Simulation summary

According to PET-MAD-S 1.6 (machine-learned potential), BeZnS2 in P3m1, No. 156 (under biaxial strain of +1.5% in the (0001) plane) has a volume of 17.4 Å³/atom.